First-principles data

MgAu$_{2}$ in Cmcm | r²SCAN | average interband contribution to Im(ε) in the 800–2500 nm range: 25
Th2Ag in I4/mcm | r²SCAN | B$_{0}$: 74 GPa
Rh$_{4}$Zn$_{3}$Ge in P4/mmm | r²SCAN (remark: metallic, and in good metals electrons carry most of the heat) | bulk/shear modulus ratio: 2.26 | longitudinal acoustic velocity: 5.55 km s⁻¹ | shear sound velocity: 2.92 km s⁻¹ | average sound velocity: 3.27 km s⁻¹ | Debye temperature θ$_{D}$: 411 K | minimal lattice thermal conductivity (k$_{min}$): 1.1 W/(m K)
Y5CuTe4 in I4/m, (110) surface, 20.1 Å film | r²SCAN | E$_{vac}$ − E$_{F}$: 3.40 eV
CsNaHgO$_{2}$ in I4mm | AM05 | volume: 23.5 Å3/atom
CaNi in P6$_{3}$/mmc | r2SCAN+rVV10 (remark: metallic, and in good metals electrons carry most of the heat) | bulk/shear modulus ratio: 2.16 | longitudinal acoustic velocity: 4.10 km s⁻¹ | shear sound velocity: 2.20 km s⁻¹ | average sound velocity: 2.45 km s⁻¹ | Debye temperature θ$_{D}$: 252 K | minimal lattice thermal conductivity (k$_{min}$): 0.56 W/(m K)
C$_{18}$H$_{17}$ClN$_{2}$O$_{2}$ in P-1 | r2SCAN+rVV10 | electron DOS mass m$_{de}$: 9.8 m0 | effective DOS N$_{c}$ (T = 300 K): 7.7e+20 cm⁻³ | energy of the next conduction band above the lowest one: 0.02 eV | m$_{h}$*: 21 m0 | valence band DOS mass: 13 m0 | valence-band effective DOS at room temperature: 1.1e+21 cm⁻³
Mg$_{2}$Mn(PO$_{4}$)$_{2}$ in P2$_{1}$/c | r2SCAN+U | F$_{vib}$(50 K): 90 meV atom⁻¹ | F$_{vib}$(100 K): 89 meV atom⁻¹ | F$_{vib}$(200 K): 82 meV atom⁻¹ | F$_{vib}$(298 K): 69 meV atom⁻¹ | F$_{vib}$(600 K): -3 meV atom⁻¹ | F$_{vib}$(1000 K): -150 meV atom⁻¹
U$_{3}$Al$_{2}$Si$_{3}$ in I4cm | r²SCAN | U 6d partial density of states at the Fermi level per eV per U atom: 0.33 | U 5f partial density of states at the Fermi level per eV per U atom: 1.07 | Al 3p partial density of states at the Fermi level per eV per Al atom: 0.13 | Si 3p partial density of states at the Fermi level per eV per Si atom: 0.12
LuVPO in Pmma | GGA-PBEsol | volume: 16.2 Å3/atom
Hf$_{2}$SnTiO$_{8}$ in Cmm2 | SevenNet-0 (machine-learned potential) | E$_{f}$: -2.95 eV/atom
Ba(AsF$_{6}$)(BF$_{4}$) in Pnma | r²SCAN | nearest-neighbour B–F distance: 1.40 angstrom | nearest-neighbour As–F distance: 1.71 angstrom | nearest-neighbour Ba–F distance: 2.61 angstrom
ScAuSi in P-62m | r²SCAN | spectral reflectance R(λ) at 450 nm: 46 % | spectral reflectance R(λ) at 550 nm: 49 % | spectral reflectance R(λ) at 633 nm: 48 % | spectral reflectance R(λ) at 650 nm: 48 %
La$_{2}$Ir$_{4}$GaSb$_{3}$ in P-4m2 | r²SCAN | ħω_p: 3.36 eV | Fermi-surface rms average of v$_{F}$: 4.14 ×10⁵ m/s | resistivity–mean free path product (ρλ): 19.4 ×10⁻¹⁶ Ω m² | smallest intraband plasma frequency: 2.19 eV | maximum plasma frequency: 3.81 eV | ρλ along the most favorable axis: 15.2 ×10⁻¹⁶ Ω m²
A15 Ti3Hg in Pm-3n | r²SCAN | mean Bader effective charge Q$_{B}$ of Ti: 0.73 e | mean Bader effective charge Q$_{B}$ of Hg: -2.18 e
Zr5Cd3 in P4/mmm | r²SCAN | mean Zr Bader volume: 20.0 Å³ | mean Cd Bader volume: 25.1 Å³
WTeO$_{6}$ in R-3, (01-12) surface plane, outermost layer half a plane of O, subsurface 2 O and WTe | r²SCAN | surface formation energy: 0.99 J/m²
TlAlGeO$_{4}$ in P31c | r²SCAN | m* of holes parallel to the (001) plane: 5.3 m0 | c-axis hole effective mass: 1.2 m0
VNi$_{2}$Cu in P4/mmm | r²SCAN | width of the hyperbolic region: 0.00 eV | average interband contribution to Im(ε) in the 800–2500 nm range: 50
Mg$_{2}$(AsO$_{4}$)F in Cc | r²SCAN | E$_{f}$: -2.55 eV/atom
ordered TiSe$_{1.75}$S$_{0.25}$ in Cm | LDA | DOS near E$_{F}$ (about ±0.4 eV): 0.382 states/eV per atom
crawfordite (Na$_{3}$Sr(CO$_{3}$)(PO$_{4}$)) | r²SCAN | elastic tensor component C$_{11}$: 109 GPa | elastic tensor component C$_{12}$: 26.5 GPa | elastic tensor component C$_{13}$: 38.3 GPa | elastic tensor component C$_{22}$: 99.3 GPa | elastic tensor component C$_{23}$: 31.9 GPa | elastic tensor component C$_{33}$: 105 GPa
CdSb4Te4 in P-3m1 | r2SCAN+rVV10 | ρ$_{calc}$: 6.43 g/cm3 | energy relative to competing phases: 34 meV atom⁻¹ | crystal binding energy relative to isolated atoms: 2.66 eV/atom | density of states at the Fermi level: 0.11 per eV per atom
post-titanite CaGe$_{2}$O$_{5}$, Ge interstitial | r2SCAN with HSE06 band edges (remark: further charges may be stable) | zero-phonon line energy E$_{ZPL}$ for capture of a hole by the defect with charge 0: 3.28 eV | reorganisation energy λ for hole capture by a centre of charge 0: 1.19 eV | average vibrational quantum for hole capture by a center of charge 0: 62 meV | Huang–Rhys factor S (lower bound, hole capture, q = 0): 19.3 | PL band maximum ħω_max for radiative capture of a VBM hole in charge state 0: 2.09 eV
V$_{7}$Ni in I4/mmm | r²SCAN (remark: metallic, and in good metals electrons carry most of the heat) | bulk/shear modulus ratio: 3.14 | longitudinal acoustic velocity: 6.40 km s⁻¹ | shear sound velocity: 3.03 km s⁻¹ | average sound velocity: 3.41 km s⁻¹ | Debye temperature θ$_{D}$: 433 K | minimal lattice thermal conductivity (k$_{min}$): 1.3 W/(m K)
LiHo$_{3}$Ge$_{2}$O$_{8}$F$_{2}$ in C2/c, F-on-O antisite, site 8f at 0.23 0.41 0.67 | r2SCAN with HSE06 band edges | zero-phonon line energy E$_{ZPL}$ for capture of a hole by the defect with charge -1: 4.07 eV | reorganisation energy λ for hole capture by a centre of charge -1: 1.58 eV | average vibrational quantum for hole capture by a center of charge -1: 59 meV | Huang–Rhys factor S (lower bound, hole capture, q = -1): 26.8 | crossing-point barrier for nonradiative multiphonon hole capture by the center in charge state -1: 0.99 eV | PL band maximum ħω_max for radiative capture of a VBM hole in charge state -1: 2.50 eV
ordered Cd$_{0.5}$Zn$_{0.5}$Sb$_{2}$ in P4$_{1}$ | HSE06 | theoretical direct band gap: 1.21 eV
Fm-3m BaTe (100)/I4/mmm SrO$_{2}$ (001) interface, fit 2 | r2SCAN+rVV10 | work of separation per unit area: 0.436 J/m² | minimum distance across the interface d$_{min}$: 2.72 angstrom | dipole-induced potential shift at the interface: 0.402 eV
Y$_{3}$Ni$_{4}$Zn$_{2}$ in C2/m | HSE06 | E$_{f}$: -0.33 eV/atom
Zr$_{2}$Pd$_{2}$InSb in I-42d, conduction electrons | HSE06 + SOC | thermopower S with 1e+18 carriers/cm³ at 900 K: -222 μV/K | thermopower S with 1e+19 carriers/cm³ at 900 K: -378 μV/K | thermopower S with 1e+20 carriers/cm³ at 900 K: -281 μV/K | thermopower S with 1e+21 carriers/cm³ at 900 K: -109 μV/K
Tl4TeO5 in P-1 | r²SCAN | n(Te 5p) per atom summed over filled states: 1.3 | centroid of the occupied Te 5p PDOS (E$_{VBM}$ = 0): -5.45 eV | n(O 2p) per atom summed over filled states: 4.9 | centroid of the occupied O 2p PDOS (E$_{VBM}$ = 0): -2.65 eV
V$_{2}$S in P4/nmm | r2SCAN+rVV10 | EFG V$_{zz}$ (S): 1.00 ×10²¹ V/m² | η$_{Q}$(S): 0.00 | magnitude of e²qQ/h at the S site: 1.68 MHz | highest NQR transition frequency for S: 0.840 MHz